Computed values

r2SCAN+rVV10 gives amorphous Zn49Si30In21 oxide (remark: a learned potential made the glass; this method failed its lab check; its conductivities tend to be low) an Allen-Feldman thermal conductivity at 600 K of 0.734 W/(m K). r2SCAN gives In₂Sr₅ (Ibam) an ε2^inter(3 eV) of 6.2 and an ε2^inter(5 eV) of 2.6. r2SCAN+rVV10 with HSE06 band edges gives a N substitutional on S in BaS₂ (C2/c) a donor level (+1/0) above Ev of 0.97 eV, a donor level (+1/0) below Ec of 1.73 eV, an acceptor level (0/-1) above Ev of 1.88 eV and an acceptor level (0/-1) below Ec of 0.83 eV. HSE06 predicts that Au₂BaSiSeS₃ (P1) has a computed Eg (direct) of 2.00 eV, a computed Eg (with SOC) of 1.56 eV and a computed Eg^dir (with SOC) of 1.95 eV. r2SCAN with HSE06 band edges gives an Ag substitutional on Al in w-AlN a no. of unpaired e⁻ (charge +1) of 3, a no. of unpaired e⁻ (charge 0) of 2, a no. of unpaired e⁻ (charge -1) of 1 and a no. of unpaired e⁻ (charge -2) of 0.00. r2SCAN gives SnAu₆Pd₂ (P4₂/mnm) an ε2^inter(0.5 eV) of 138, an ε2^inter(0.75 eV) of 64, an ε2^inter(1 eV) of 31, an ε2^inter(1.25 eV) of 16, an ε2^inter(1.5 eV) of 13 and an ε2^inter(2 eV) of 10. r2SCAN gives Sn₅Co₃Ge (C2/m) a net magnetic moment μ of 0.21 Bohr magnetons per atom. r2SCAN predicts that CuCaAs₂ (Cmcm) has a R(450 nm) of 38 %, a R(550 nm) of 43 %, a R(633 nm) of 51 % and a R(650 nm) of 52 %. r2SCAN+rVV10 predicts that I4̄2d SiO₂(001)/Pm3̄m BaZrO₃(100) has a shortest nearest-neighbour distance across the interface of 1.60 Å. r2SCAN+rVV10 gives Pu₃K₄SbS₈ (R3̄m) a magnitude of the Pu spin magnetic moment with spin-orbit coupling of 4.57 μB and a total spin mag. moment incl. SO coupling of 14.55 μB per formula unit. r2SCAN predicts that RhAlBiO₆ (P3̄1c) (absolute temperature 600 K) has a phonon thermal conductivity along the a axis of 5.6 W/(m K), a LTC along the b-axis of 5.6 W/(m K) and a lattice thermal conductivity along the c axis of 5.1 W/(m K). r2SCAN+rVV10 gives EuAtCl (Pnma) an E_above_hull of 0.0 meV atom⁻¹, a theoretical density of 7.06 g/cm^3 and a SOC-corrected formation energy of -2.145 eV per atom. dielectric-dependent PBE0 predicts that a-Al₀.₈La₀.₂O₁.₂₉N₀.₁₄ on GaN (remark: a learned potential made the glass) has a computed dielectric film band gap (Eg) of 6.039 eV. HSE06 gives K₂Ba₇O₁₆ (P1̄) an enthalpy of formation of -1.75 eV per atom. r2SCAN+rVV10 with HSE06 band edges predicts that a N substitutional on S in SnSr₂S₄ (Ama2) (site 4b, x/a = 0.25, y/b = 0.07, z/c = 0.81) has a zero-phonon line for electron capture in charge state 0 of 2.13 eV, a reorganisation energy λ for electron capture by a centre of charge 0 of 0.65 eV, an avg. phonon energy (e⁻ capture at q = 0) of 26 meV, a lower-bound Huang-Rhys factor for capture of an electron by the defect with charge 0 of 25.2, a classical barrier for nonradiative electron capture in the 0 charge state of 0.85 eV and an emission maximum assuming radiative electron capture by a center of charge 0 of 1.48 eV. HSE06 gives FeN₂H₆PO₄ (Pnma) a largest sphere-integrated Fe moment magnitude of 4.06 μB. r2SCAN predicts that ZnCuSr₂O₄ (P4/mmm) (-1% isotropic strain within the (001) plane) has a cell volume per atom of 15.6 Å³/atom. r2SCAN+rVV10 predicts that UHTeI (R3m) has an occupied Te 5s band center relative to the Fermi level of -10.29 eV, a number of electrons in occupied 5p states per Te atom of 4.1, an occupied Te 5p band center relative to the Fermi level of -1.75 eV, a number of electrons in occupied 5p states per I atom of 5.0 and an occupied I 5p band center relative to the Fermi level of -3.41 eV. r2SCAN and r2SCAN+rVV10 predicts that AuAgBaGeSe₄ (C2) has an electronic contribution to the dielectric constant of 7.46, an ionic contribution to the dielectric constant of 5.01, a RI of 2.73, a birefringence of 0.305, a R (below Eg) of 0.215 and an αel of 35.2 Å³ per formula unit. SevenNet-l3i5 (machine-learned potential) gives MoNb₇W₄ (I4/mmm) a cell volume per atom of 17.3 Å³/atom. PBEsol predicts that GaCuNi₂ (P4/mmm) has a N(E) within ~0.2 eV of EF of 0.301 states/eV per atom, a polycrystalline shear modulus in the Voigt-Reuss-Hill approximation of 83.26 GPa, a Young's modulus (Voigt–Reuss–Hill average) of 218.0 GPa, an elastic stiffness c11 of 274.7 GPa, an elastic stiffness c12 of 128.8 GPa and an elastic stiffness c13 of 165.8 GPa. r2SCAN gives GaFe₄Ti₅ (P4/mmm) a wavelength of the dip in reflectivity of 440 nm and a R at the reflectance dip of 48 %. r2SCAN+rVV10 gives PaSnBr6 (C2/m) a magnitude of the Pa spin magnetic moment with spin-orbit coupling of 0.90 μB. PBEsol predicts that Pd3Pt5Au4 (P-1) has a bulk modulus B0 of 222 GPa. r2SCAN predicts that LaPt2Ge2 (P21/m) has an average atomic basin volume of lanthanum from Bader analysis of 21.0 Å3, an average atomic basin volume of platinum from Bader analysis of 22.7 Å3 and an average atomic basin volume of germanium from Bader analysis of 15.6 Å3. r2SCAN+rVV10 predicts that F4̄3m AlSb(110)/P4₂/nmc HfO₂(100) has a work per unit area to separate the interface into two free surfaces of 1.16 J/m2, a shortest nearest-neighbour distance across the interface of 1.76 Å and an interface dipole of 2.51 eV. r2SCAN predicts that the (4 1 1) surface plane of Sn₄Ag₄Ba₃ (Immm) has a surface formation energy of 0.55 J/m2. r2SCAN gives As substituting for O (next to 4 Sc) in ScO2 (C2/m) (1 in 16) a substitutional energy of 5.68 eV. r2SCAN gives tetragonal ZrO₂ an electron Fröhlich coupling constant of 2.49, a conduction-band polaron binding energy of 175 meV, an electron-polaron mass m_pol of 1.5 mₑ and an average longitudinal optical (LO) phonon energy of 68 meV. r2SCAN predicts that NiCo₄Nb (F4̄3m) has an ε2^inter(0.5 eV) of 68, an ε2^inter(0.75 eV) of 75, an ε2^inter(1 eV) of 60, an ε2^inter(1.25 eV) of 50, an ε2^inter(1.5 eV) of 35 and an ε2^inter(2 eV) of 30. HSE06 gives a Ge substitutional on In in InAuZr (F4̄3m) a donor level (+1/0) above Ev of 0.68 eV and a donor level (+1/0) below Ec of 0.00 eV. r2SCAN gives Ti₂GdNaO₆ (Pmn2₁) a NN Ti–O separation of 1.88 Å, a NN Na–O separation of 2.29 Å and a NN Gd–O separation of 2.32 Å.